{"compound": "ordered Hg0.25Zn0.75Se", "space_group": "No. 31", "system": "nitrogen-on-selenium substitution (NSe), site 4b at 0.24 0.66 0.36, in the growth that favours it most", "method": "r2SCAN+rVV10 with HSE06 band edges", "formation energy with Fermi level at valence band top (charge +1) [eV]": 3.90, "formation energy with Fermi level at valence band top (charge 0) [eV]": 3.80, "formation energy with Fermi level at valence band top (charge -1) [eV]": 3.86}
{"compound": "BaSi6ON8", "space_group": "Imm2", "system": "F on O's site, in the growth that favours it most", "method": "r2SCAN with HSE06 band edges", "remark": "further charges may be stable", "formation energy with Fermi level at valence band top (charge 0) [eV]": 3.23, "formation energy with Fermi level at valence band top (charge -1) [eV]": 6.40}
{"compound": "BiSbTe3", "space_group": "No. 10", "system": "praseodymium-on-bismuth substitution (PrBi), in the growth that favours it most", "method": "r2SCAN+rVV10 with HSE06 band edges", "formation energy with Fermi level at valence band top (charge 0) [eV]": 0.60}
{"compound": "AuRbSe", "space_group": "No. 63", "system": "vacancy on the rubidium sublattice (VRb), in the growth that favours it most", "method": "r2SCAN+rVV10 with HSE06 band edges", "remark": "further charges may be stable", "formation energy with Fermi level at valence band top (charge 0) [eV]": 1.09, "formation energy with Fermi level at valence band top (charge -1) [eV]": 1.49}